ScMgPd$_2$Al$_2$ (space group P-3m1)
functional: r2SCAN
absorptive part ε$_2$ of the interband dielectric function averaged from 800 to 2500 nm: 27